Calculated properties

Ca₂YO₃ (space group #12) / r2SCAN / ωp,mid/ωp,max (principal values): 1 / average interband ε2 from 800 to 2500 nm: 0.4 / ⟨σ_abs⟩/V over the 700–1350 nm band for a small sphere in H₂O: 31.6 μm² per μm³ / ⟨σ_abs⟩/V over the 400–700 nm band for a small sphere in H₂O: 36.3 μm² per μm³
half-Heusler YPtBi / r²SCAN+rVV10 (remark: only rough, in a semimetal) / ωp,mid/ωp,max (principal values): 1
Li₆NiZn₂Si₃ (space group #119) / r2SCAN / ωp,mid/ωp,max (principal values): 1
Bi2SnTe2 (space group P-3m1) / r²SCAN+rVV10 (remark: only rough, in a semimetal) / ωp,mid/ωp,max (principal values): 1